Task: estimate the r2SCAN result for V2ZnSn2 (space group C2/m).
Answer: density 6.55 g/cm³, energy above competing phases 220 meV/atom, cohesive energy 3.36 eV/atom and states at Fermi level 0.63 per eV per atom